DFT results

[r2SCAN] HfTiC2 (space group R-3m), (10-14) surface: r²SCAN adsorption energy of N = -0.32 eV